pyrophanite (manganese titanate), after r2SCAN+U structural relaxation; r2SCANh; theoretical direct band gap: 3.16 eV
Na2MnPuS4 [P2/m]; HSE; theoretical E_gap: 1.29 eV
YFeGe3 [Cmcm]; r²SCAN; Y 4d projected DOS at the Fermi level (states/eV per Y atom): 0.25; Fe 3d projected DOS at the Fermi level (states/eV per Fe atom): 0.58; Ge 4s projected DOS at the Fermi level (states/eV per Ge atom): 0.042; Ge 4p projected DOS at the Fermi level (states/eV per Ge atom): 0.16
Na5Dy4Si4O16F [I-4]; r²SCAN; electron occupation of the 5d subshell per dysprosium atom: 1.2; centroid of the occupied Dy 5d PDOS (E_VBM = 0): -2.74 eV; electron occupation of the 3p subshell per silicon atom: 0.9; centroid of the occupied Si 3p PDOS (E_VBM = 0): -3.56 eV; electron occupation of the 2p subshell per oxygen atom: 5.1; centroid of the occupied O 2p PDOS (E_VBM = 0): -1.95 eV
Remeika phase La3Co4Sn13; r²SCAN; Co quadrupolar coupling constant C_Q (absolute value): 24.6 MHz; highest zero-field quadrupole resonance frequency of the Co nuclei: 5.27 MHz
Th3Sb2N2 [C2/m]; HSE; theoretical direct band gap: 0.72 eV; theoretical band gap with SOC: 0.08 eV; theoretical min. direct gap (incl. SOC): 0.49 eV
BPSe4 [I-4]; r²SCAN; highest longitudinal piezoelectric constant e: 0.08 C m⁻²; longitudinal d_max: 1.0 pC/N; max. shear d coefficient: 3.0 pC/N; magnitude of the hydrostatic piezoelectric strain constant: 0.0 pC/N; largest longitudinal piezoelectric voltage constant: 12.7 mV m/N; maximum k_t²: 0.1 %
Au2Ga [Pnma]; HSE; formation energy per atom: -0.14 eV atom⁻¹